First-principles data

| Crystal | Symmetry | Functional | Cohesive energy correction ΔE_coh from diffusion quantum Monte Carlo [eV per atom] |
|---|---|---|---|
| BaSI | No. 12 | diffusion Monte Carlo on cohesion (with LDA's fixed nodes, against r2SCAN+rVV10) | -0.17 |